compound & symmetry & system & functional & result \\
\hline
CuZnMo2O8 & P1, #1 & - & r2SCAN & electron density-of-states effective mass 9.2 mₑ; 300 K effective density of conduction-band states N_C 7e+20 cm^-3; ΔE to next CB (same spin) 0.05 eV; absolute energy difference between the majority- and minority-spin conduction band edges 1.97 eV; hole effective mass 9.1 mₑ; density-of-states mass m_d* for holes 8.3 mₑ \\
Zr6PtPd & Pm-3, #200 & neutral platinum vacancy, 32 atoms per supercell & r2SCAN & mean density of states in a window of roughly ±0.4 eV centred on E_F 1.102 states/eV per atom \\